formula  symmetry  case  theory  remark  result
LaYW₂C₃  #8  -  r2SCAN  -  permittivity at 633 nm (ε1) -1.3; permittivity at 633 nm (ε2) 14
Hf₂V₃Pt  #166  -  PBEsol  -  elastic constant C33 333.1 GPa; elastic constant C44 90.15 GPa; Drude plasma energy (mean over directions) 3.139 eV; Drude plasma energy (in the basal plane) 3.403 eV; Drude plasma energy (along c) 2.532 eV; resistivity times mean free path, ρλ (mean over directions) 14.89 10⁻¹⁶ Ω m²
SrIrV₂O₈  #164  -  r2SCAN  -  mean field temperature 230 K; Curie Weiss temperature 222 K; magnon bandwidth 201 meV
NbMoSe₄  #12  isolated sheet, 1L  r²SCAN+D3(BJ)  -  cleavage energy 0.48 J/m2
V3O7  Pmmn  at 300 K  r²SCAN+U+rVV10  -  lattice thermal conductivity (a) 10 W/(m K); lattice thermal conductivity (b) 8.0 W/(m K); lattice thermal conductivity (c) 3.9 W/(m K)
Hg₂Cd₂S₃Se  #25  -  r2SCAN  -  formation energy -0.49 eV/atom
Zn₄B₆O₁₂Se  #217  -  r2SCAN  -  mean longitudinal polar phonon 81 meV
Hf₃NbFe₂  #123  -  r²SCAN + SOC  -  orbital moments (spins along c, Fe) 0.018 μB
LaZrSb  #139  -  r²SCAN+rVV10  -  plasma frequency 2.66 eV; rms Fermi velocity 3.12 ×10⁵ m/s; resistivity times mean free path 24.6 ×10⁻¹⁶ Ω m²; lowest plasma frequency 1.22 eV; highest plasma frequency 3.14 eV; resistivity times mean free path along best axis 17.7 ×10⁻¹⁶ Ω m²
Na₅Li₃Cl₈  #166  -  r2SCAN  -  electron effective mass 0.44 m_e
Cs2UI4Cl2  C2/m  -  r²SCAN+U  -  quadrupole coupling size (I) 244 MHz; highest NQR line (I) 71.3 MHz; field gradient Vzz (Cl) 3.70 ×10²¹ V/m²; field gradient's asymmetry (Cl) 0.53; quadrupole coupling size (Cl) 7.31 MHz; highest NQR line (Cl) 3.82 MHz
BaGa  #166  -  r²SCAN+rVV10  -  exfoliation energy 44.2 meV/Å²; exfoliation energy 187 meV/atom; layer states at Fermi level 1.28 per eV per atom; layer work function 2.79 eV; layer thickness between outermost nuclei 4.66 Å
MgZn2Se3  Cc  Li on Mg's site, in the growth that favours it most  r²SCAN with HSE06 band edges  further charges may be stable  formation energy with Fermi level at valence band top (charge +1) 1.34 eV; formation energy with Fermi level at valence band top (charge 0) 0.93 eV; formation energy with Fermi level at valence band top (charge -1) 1.43 eV
Cd₃TeS₂  #43  -  r²SCAN+rVV10 and r²SCAN  -  electron Frohlich coupling 0.431; electron polaron binding 13 meV; electron polaron mass 0.13 m_e; hole Frohlich coupling 0.961; hole polaron binding 30 meV; mean longitudinal polar phonon 31 meV
Fe₃O₂(PO₄)₂  #14  -  r²SCAN+U and HSE06  -  strongest infrared line 1140 cm-1; strongest infrared line's intensity 2798 km/mol; total infrared intensity 19178 km/mol; highest polar longitudinal frequency 1247 cm-1
BaAuScSe₃  #63  -  r²SCAN+rVV10  -  distance to the next valence band 0.06 eV
B20 cobalt monosilicide  #198  -  r²SCAN+DMFT at 600 K with a fixed double counting  -  magnetic ions' share of the states at the poorer edge of the gap by DMFT, taken as 0 if there is no gap or a wide band sets it 0.00 %
ReNiSn  P-43m  at 15 GPa  PBEsol+DMFT  -  largest lasting moment of a d shell in the paramagnet 0.051 μB; largest instantaneous moment of a d shell 1.012 μB; mass enhancement of the quasiparticles 1.069
La2Rh3ZnAs4  P-4m2  -  r2SCAN  -  mean Bader basin volume (La) 21.2 Å³; mean Bader basin volume (Rh) 18.9 Å³; mean Bader basin volume (Zn) 13.9 Å³; mean Bader basin volume (As) 19.1 Å³
CuCrO₂(11̄02) (R3̄m) covered by Co(0001) (P6₃/mmc)  -  -  r²SCAN+rVV10  this method failed a lab check: work of separation  work of separation 1.78 J/m²
Ga₃AlO₆  #2  temperature: 600 K  r2SCAN  -  lattice thermal conductivity 7.3 W/(m K); isotopically pure lattice thermal conductivity 7.3 W/(m K); lattice thermal conductivity in 100 nm grains 5.0 W/(m K); lattice thermal diffusivity 2.0 mm²/s; isochoric heat capacity 3.69 MJ/(m³ K); heat capacity weighted anharmonic linewidth percent of frequency 2.6
C26H18N4Ni  Cmc21  at 3 GPa  r2SCAN  -  hole mass (harmonic mean over directions) 2.291 m_e
VNiGe  P63/mmc  -  r2SCAN  -  largest spin moment within a sphere 1.73 μB; best other order less best altermagnet -0.2 meV per magnetic atom
K₃Ti(O₂)₂F₃  #63  -  r2SCAN  -  electrons per atom (filled shells, F 2p) 5.6; band centre from the valence band top (filled shells, F 2p) -4.12 eV